Calculated properties

[DFT (PBEsol)] ordered Al0.8In0.2N in R-3m, rhombohedral: unit cell volume (hexagonal axes, 30 atoms) = 273.9 Å³
[revPBE] KO3Cl phase II (remark: doubtful: it relaxed to a cell whose proportions differ from the given one's by over 8%): unit cell volume (hexagonal axes) = 298.0 Å³, number of formula units Z = 3, volume per atom = 19.87 Å³